Computed values

Task: estimate the r²SCAN result for trigonal cesium aluminum tungstate (CsAlW2O8) (P-3m1, #164).
Answer: nearest neighbours (W–O) 1.74 Å, nearest neighbours (Al–O) 1.89 Å and nearest neighbours (Cs–O) 3.30 Å

Q: What does r2SCAN+U give for monoclinic titanium(IV) sulfite (Ti(SO3)2) (P21/c, #14)?
A: The nearest neighbours (S–O) is 1.52 Å and the nearest neighbours (Ti–O) is 1.92 Å.

Q: What does r²SCAN give for tetragonal ScMnCoGe2 (I-4m2, #119)?
A: The nearest neighbours (Co–Ge) is 2.40 Å, the nearest neighbours (Mn–Ge) is 2.40 Å and the nearest neighbours (Sc–Ge) is 2.95 Å.

Q: What does r2SCAN+rVV10 give for monoclinic ZrSeS2 (P21/m, #11)?
A: The nearest neighbours (S–S) is 2.08 Å, the nearest neighbours (Zr–S) is 2.61 Å and the nearest neighbours (Zr–Se) is 2.74 Å.